First-principles data

At the r²SCAN+rVV10 level, an Al(111) coating on CaO(001) (remark: this method failed its lab check) shows a work of separation of 0.92 J/m2, a work of adhesion W_ad (at most 2γ_metal) of 0.92 J/m2 and a wetting angle of 96 degrees. According to EAM (force field), Au₃Cu₅Co₂Fe₂ (Cm) (remark: without LO-TO splitting) has a highest phonon wavenumber at q = 0 (without LO–TO splitting) of 237 cm^-1. According to r2SCAN, Ni₉Pt₂Co (P4/mmm) (+0.8% uniaxial strain along [100]) has a V/N of 11.5 Å3/atom. According to r2SCAN, IrNa₂KO₄ (I4̄) has an effective valence band density of states (300 K) of 9.7e+20 cm^-3, an energy offset ΔE to the next same-spin valence band of 0.00 eV and an absolute energy difference between the majority- and minority-spin VBMs of 0.80 eV. At the r²SCAN with HSE06 band edges level, Mg replacing Li (MgLi) in caesium lithium sulphate (Pnma) (remark: The perfect crystal gains by a distortion that a defect or a carrier set off in another calculation, so it is probably unstable at 0 K, and these numbers are for the undistorted form) shows an unpaired electron count at charge +1 of 0.00, an unpaired electron count at charge 0 of 1 and an unpaired electron count at charge -1 of 0.00. According to r²SCAN shifted to the HSE06 gap, Bi₃BS₆ (Cmc2₁) has a calculated E_onset − E_g of 0.35 eV, a direct absorption onset at α = 10 μm⁻¹ of 2.40 eV, an optical absorption coefficient for vertical transitions at a wavelength of 589 nm of 0.017 per μm and a maximum theoretical PV efficiency for a 0.5-micrometer-thick absorber (direct absorption only) of 13.9 %. According to r²SCAN+U, Sn₂NiF₆ (C2/c) (remark: without LO-TO splitting) has a highest phonon wavenumber at q = 0 (without LO–TO splitting) of 482 cm^-1. According to r²SCAN and r²SCAN+rVV10, ZnCdSe₂ (Cm) (remark: signs depend on the cell's orientation) has an electro-optic tensor element r11 of -3.26 pm/V, an electro-optic tensor element r42 of 2.76 pm/V, an electro-optic tensor element r23 of 2.46 pm/V, an electro-optic tensor element r31 of 1.97 pm/V, an electro-optic tensor element r53 of 1.90 pm/V and an electro-optic tensor element r33 of -1.69 pm/V. According to HSE06 + SOC, holes in VAs2 (C2/m) has a peak thermoelectric power factor per relaxation time at 300 K of 4.4 ×10¹⁰ W/(m K² s), a peak thermoelectric power factor per relaxation time at 600 K of 14 ×10¹⁰ W/(m K² s) and a peak thermoelectric power factor per relaxation time at 900 K of 19 ×10¹⁰ W/(m K² s). At the r²SCAN+rVV10 level, GaInTl₂Te₄ (I4̄2m) shows an effective mass of electrons of 0.19 m_0. At the r2SCAN level, In replacing Ag (InAg) in B2 AgLa (1 in 16) shows a lattice parameter along the a axis of 3.825 Å, an average distance from the dopant site to its 8 nearest neighbors of 3.378 Å and a relative change in volume per atom of 0.772 %. According to r²SCAN+rVV10, P₂N₆H₁₀S (P2₁/c) has an energy spacing of the two uppermost valence bands of 0.00 eV.